First-principles data

* Bi₅Fe₂O₁₂ (space group C2/m): r2SCAN T_vis (daylight, 10 nm thick film) 51 %, plasmonic figure of merit −ε′/ε″ at 633 nm 0.00, R(633 nm) 31 %, absolute reflectance anisotropy between polarizations at 633 nm 6 points, average interband ε2 from 800 to 2500 nm 3.5, spectrally averaged (700–1350 nm) volume-normalised absorption of a small nanosphere in water 3.9 μm² per μm³
* 1T-hafnium(IV) telluride (space group P3̄m1): r2SCAN+rVV10 T_vis (daylight, 10 nm thick film) 48 %, plasmonic figure of merit −ε′/ε″ at 633 nm 0.30, R(633 nm) 54 %, absolute reflectance anisotropy between polarizations at 633 nm 36 points, average interband ε2 from 800 to 2500 nm 9.5, spectrally averaged (700–1350 nm) volume-normalised absorption of a small nanosphere in water 3.0 μm² per μm³